DFT results

Crystal  Space group  System  Theory  Result
Ca5Sn2P6  Pbam, no. 55  -  DFT (r2SCAN)  vibrational free energy at 50 K 35 meV atom⁻¹; vibrational free energy at 100 K 32 meV atom⁻¹; vibrational free energy at 200 K 16 meV atom⁻¹; vibrational free energy at 298 K -11 meV atom⁻¹; vibrational free energy at 600 K -136 meV atom⁻¹; vibrational free energy at 1000 K -360 meV atom⁻¹
SrSe3  P-421m  neutral Se vacancy, site 4e at 0.2 0.7 0.49, Se-rich  r2SCAN+rVV10  formation energy without structural relaxation 1.32 eV; total magnetic moment change ΔM 0.0 μB
CaPtF6  R-3, no. 148  -  hybrid DFT (HSE06)  calculated VBM–CBM gap 4.97 eV
Na3Mn2TaS6  C2/m, no. 12  -  r2SCAN shifted to the HSE06 gap  calculated absorption onset energy minus bandgap 0.10 eV; photon energy at which the direct absorption coefficient reaches 10 μm⁻¹ 1.87 eV; direct optical absorption coefficient α at λ = 589 nm 30 per μm; ideal solar cell efficiency η (thickness L = 0.5 μm, direct absorption) 28.2 %
C11H11NO4  P2_1, no. 4  -  r2SCAN+rVV10  electron effective mass m* 3.10 m₀
Hf2PdAl3  P6_3/mmc, no. 194  -  DFT (r2SCAN)  11 component of the elastic stiffness tensor in Voigt notation 256 GPa; 12 component of the elastic stiffness tensor in Voigt notation 76.1 GPa; 13 component of the elastic stiffness tensor in Voigt notation 80.9 GPa; 33 component of the elastic stiffness tensor in Voigt notation 274 GPa; 44 component of the elastic stiffness tensor in Voigt notation 89.3 GPa
NiIr2Pt  Pmm2, no. 25  -  DFT (r2SCAN)  principal EFG component V_zz at the Ni site 1.95 ×10²¹ V/m²; absolute value of the nuclear quadrupole coupling constant of nickel 7.63 MHz; highest Ni NQR frequency 3.83 MHz
RbRhO2  R-3m  -  DFT (r2SCAN)  volume 13.6 Å^3/atom
SnGe2SiO8  Cmmm, no. 65  ε_[010] = +1.6%, uniaxial  rigid-ion Morse (force field)  strain energy per atom 3.031 meV atom⁻¹; stress along the uniaxial loading direction (positive for tension) 6.102 GPa
FeSnNi6  P4/mmm  -  DFT (r2SCAN)  formation energy from the elements -0.12 eV atom⁻¹
Zr8CuAgGa2  P422, no. 89  -  DFT (r2SCAN)  formation energy from the elements -0.28 eV atom⁻¹
Ba3SSe2  P-3m1, no. 164  under biaxial strain of +1% in the (11-20) plane  DFT (LDA)  volume 33.6 Å^3/atom
Rb2SrPbBr6  P21/c  -  r2SCAN+rVV10  hull distance 27 meV atom⁻¹; cohesive energy (E_coh) 3.40 eV atom⁻¹; density 4.23 g/cm^3; ΔH_f (incl. SOC) -1.809 eV atom⁻¹
Sr2SiS4  Pnma, no. 62  -  r2SCAN+rVV10  principal EFG component V_zz at the Si site -0.56 ×10²¹ V/m²; electric field gradient asymmetry η at the silicon nucleus 0.58
PdCrF6  R-3  -  hybrid DFT (HSE06)  largest magnitude of the magnetisation integrated over one Cr-centred atomic sphere 2.35 μB; largest magnitude of the magnetisation integrated over one Pd-centred atomic sphere 0.63 μB
LaNi3PdB  P6/mmm, no. 191  -  DFT (r2SCAN)  absolute value of the nuclear quadrupole coupling constant of palladium 138 MHz; highest Pd NQR frequency 41.3 MHz; principal EFG component V_zz at the B site -0.38 ×10²¹ V/m²; electric field gradient asymmetry η at the boron nucleus 0.00; absolute value of the nuclear quadrupole coupling constant of boron 0.377 MHz; highest B NQR frequency 0.189 MHz
SrPuO2Cl  P2_1/m, no. 11  -  DFT (r2SCAN)  n-type DOS effective mass 6.8 m₀; effective density of states in the conduction band at 300 K 4.4e+20 cm⁻³; spacing of the two lowest conduction bands in the spin channel of the CBM 0.20 eV; spin splitting between the conduction band edges 0.43 eV; effective mass (holes) 48 m₀; valence band DOS mass 21 m₀
SnNb5Se8  C2/m  -  DFT (r2SCAN)  formation energy from the elements -0.85 eV atom⁻¹
CsRbReO4  I-4, no. 82  -  r2SCAN+rVV10  Re-site μ_spin magnitude (incl. SOC) 0.27 μB
NaGeI3  P2_1/m, no. 11  -  r2SCAN+rVV10  principal EFG component V_zz at the Na site -0.153 ×10²¹ V/m²; electric field gradient asymmetry η at the sodium nucleus 0.23; absolute value of the nuclear quadrupole coupling constant of sodium 0.386 MHz; highest Na NQR frequency 0.195 MHz; principal EFG component V_zz at the Ge site -1.09 ×10²¹ V/m²; electric field gradient asymmetry η at the germanium nucleus 0.35
wurtzite ZnSe  P63mc  electrons  r2SCAN + spin-orbit coupling  thermoelectric power (TEP) at 600 K with doping of 1e+18 per cubic centimetre -325 μV K⁻¹; thermoelectric power (TEP) at 600 K with doping of 1e+19 per cubic centimetre -147 μV K⁻¹; thermoelectric power (TEP) at 600 K with doping of 1e+20 per cubic centimetre -44 μV K⁻¹
MgPdAuGa  F-43m  -  DFT (r2SCAN)  wavelength of the dip in R(λ) 540 nm; reflectance R(λ_dip) 25 %
CsS2IO8  C2/m, no. 12  -  DFT (r2SCAN)  electron effective mass m* 0.93 m₀
Ba2HfSnO6  Fm-3m, no. 225  electrons in the conduction band  HSE06 + spin-orbit coupling  thermoelectric power (TEP) at 900 K with doping of 1e+18 per cubic centimetre -566 μV K⁻¹; thermoelectric power (TEP) at 900 K with doping of 1e+19 per cubic centimetre -372 μV K⁻¹; thermoelectric power (TEP) at 900 K with doping of 1e+20 per cubic centimetre -209 μV K⁻¹; thermoelectric power (TEP) at 900 K with doping of 1e+21 per cubic centimetre -97 μV K⁻¹
Zr10GeBi6  P-31m, no. 162  -  DFT (r2SCAN)  plasma frequency 2.16 eV; √⟨v_F²⟩ 2.56 ×10⁵ m/s; resistivity–mean free path product (ρλ) 31.6 ×10⁻¹⁶ Ω m²; lowest plasma frequency ω_p 1.80 eV; largest principal plasma frequency 2.76 eV; resistivity scaling figure of merit ρλ for the best axis 22.1 ×10⁻¹⁶ Ω m²
Sr2CrHfO6  I4/m  -  r2SCAN+U shifted to the HSE06 gap  refractive index for 589 nm light polarised normal to the c axis 2.34; refractive index along the c axis at 589 nm 2.10
MnSnGe2Br8  P-1  -  r2SCAN+U+rVV10  critical temperature for antiferromagnetic order 3.8 K; magnetic ordering temperature in the mean-field approximation 6.3 K; Θ_CW -7.8 K; bandwidth of the spin-wave dispersion 0.73 meV
Fr3RbCuAg3  Fmmm, no. 69  -  hybrid DFT (HSE06)  formation energy from the elements 0.23 eV atom⁻¹
KLa2NbO6  C2/m  electrons  r2SCAN + spin-orbit coupling  thermoelectric power (TEP) at 600 K with doping of 1e+18 per cubic centimetre -712 μV K⁻¹; thermoelectric power (TEP) at 600 K with doping of 1e+19 per cubic centimetre -513 μV K⁻¹; thermoelectric power (TEP) at 600 K with doping of 1e+20 per cubic centimetre -315 μV K⁻¹; thermoelectric power (TEP) at 600 K with doping of 1e+21 per cubic centimetre -122 μV K⁻¹
WIr2Zn  P4/mmm, no. 123  -  DFT (r2SCAN)  unscreened Drude ħω_p 6.97 eV; lowest principal unscreened plasma frequency 6.55 eV; total solar absorptance of an opaque surface 37 %; luminous transmittance of a 10 nm thick film 14 %; hyperbolic bandwidth 0.00 eV; ⟨ε_2^inter⟩ (800–2500 nm) 23
BaSn2Bi  Cmcm, no. 63  -  r2SCAN+rVV10  barium 5p occupation number per atom 6.0; band center ε_5p − E_F of occupied Ba states -13.62 eV; tin 5s occupation number per atom 1.7; band center ε_5s − E_F of occupied Sn states -6.72 eV; tin 5p occupation number per atom 2.7; band center ε_5p − E_F of occupied Sn states -2.22 eV
InCu2Sb  R-3m  -  DFT (r2SCAN)  lowest Γ-point phonon frequency excluding acoustic modes (imaginary reported as negative) 87.31 cm^-1